- ZnHfRuO6 (Pna2_1, no. 33): r²SCAN density 6.43 g/cm³, cohesive energy 5.39 eV/atom
- Zr2CuSi (P2_1/m, no. 11): r²SCAN density 6.40 g/cm³, cohesive energy 5.50 eV/atom, states at Fermi level 0.924 per eV per atom
- NaLiTiCrSe4 (P2, no. 3), superlattice period 2 + 2: r²SCAN density 4.608 g/cm³, mean distance to the nearest neighbour 2.637 Å, lattice constant a 6.540 Å, lattice constant b 7.501 Å, lattice constant c 6.891 Å, β of the conventional cell 108.2 °
- HgBi2 (P-3m1, no. 164): r²SCAN+rVV10 density 10.64 g/cm³, energy above competing phases 59 meV/atom, cohesive energy 1.86 eV/atom, states at Fermi level 0.279 per eV per atom
- hcp elemental cadmium: PBEsol density 8.93 g/cm³, energy above competing phases 0 meV/atom, states at Fermi level 0.23 per eV per atom; vs experimental value: density 8.65 g/cm³ (hexagonal, 298 K)
- Ga2Al4AsP5 (P3m1, no. 156): r²SCAN density 3.176 g/cm³, mean distance to the nearest neighbour 2.371 Å, lattice constant a 3.889 Å, lattice constant c 19.05 Å, mean distance from the P site to its 4 nearest neighbours 2.373 Å
- amorphous In46Zn35Sn19 oxide: r²SCAN+rVV10 (remark: a learned potential made the glass) density 6.46 g/cm³
- ScTi3Mn8 (Cm, no. 8): r²SCAN density 5.83 g/cm³